- Mg: Sommerfeld coefficient (experimental) 1.4 mJ/(mol K²)
- YbCu2Si2: Sommerfeld coefficient (experimental) 125 mJ/(mol K²)
- Cu (linear fit of C/T vs T^2, 0-5 K): Sommerfeld coefficient (experimental) 0.68 mJ/(mol K²)
- Zn: Sommerfeld coefficient (experimental) 0.66 mJ/(mol K²)
- UB12 (cubic UB12 type): Sommerfeld coefficient (experimental) 20 mJ/(mol K²)
- La: Sommerfeld coefficient (experimental) 9.5 mJ/(mol K²)
- Nb0.8B2 (P6/mmm, polycrystal, AlB2 type, arc-melted, not annealed): Sommerfeld coefficient (experimental) 2.7 mJ/(mol K²)
- CeAl3 (C/T extrapolated to 0 K): Sommerfeld coefficient (experimental) 1200 mJ/(mol K²)